Computed values

We ran r²SCAN on Cu6TiMoSe8 (P-42m) and found that its interband absorption edge is 0.41 eV, its solar absorptance of an opaque sample is 69 %, its visible transmittance T_vis at a film thickness of 10 nm is 54 %, its hyperbolic spectral bandwidth Δ(ħω) is 0.00 eV and its average interband dielectric loss factor ε″ over the 800–2500 nm band is 5.2.

We ran r2SCAN+rVV10 on Fr3Sb (P63/mmc) and found that its interband absorption edge is 0.37 eV, its solar absorptance of an opaque sample is 72 %, its visible transmittance T_vis at a film thickness of 10 nm is 49 %, its hyperbolic spectral bandwidth Δ(ħω) is 0.00 eV and its average interband dielectric loss factor ε″ over the 800–2500 nm band is 3.9.